Simulation summary

At the DFT (r2SCAN) level, magnesium indium telluride in No. 111 (remark: signs depend on the cell's orientation) shows a second-order NLO tensor element d14 of 69.7 pm/V.